r2SCAN meta-GGA gives CaZrTi2O7 (C2/c) a mean Bader basin volume V_Bader of Ca of 11.3 Å^3, a mean Bader basin volume V_Bader of Zr of 10.1 Å^3, a mean Bader basin volume V_Bader of Ti of 7.0 Å^3 and a mean Bader basin volume V_Bader of O of 13.1 Å^3.
r2SCAN meta-GGA predicts that Ni3Cu4Zn2 (C2/m) has a mean Bader basin volume V_Bader of Ni of 11.6 Å^3, a mean Bader basin volume V_Bader of Cu of 11.4 Å^3 and a mean Bader basin volume V_Bader of Zn of 11.1 Å^3.
r2SCAN meta-GGA predicts that CaPtIrO6 (P-31c) has a mean Bader basin volume V_Bader of Ca of 12.3 Å^3, a mean Bader basin volume V_Bader of Pt of 12.5 Å^3, a mean Bader basin volume V_Bader of Ir of 11.0 Å^3 and a mean Bader basin volume V_Bader of O of 13.4 Å^3.
r2SCAN+rVV10 predicts that Li4Ba2TlBi3 (P-4m2) has a mean Bader basin volume V_Bader of Li of 4.0 Å^3, a mean Bader basin volume V_Bader of Ba of 30.5 Å^3, a mean Bader basin volume V_Bader of Tl of 38.9 Å^3 and a mean Bader basin volume V_Bader of Bi of 54.3 Å^3.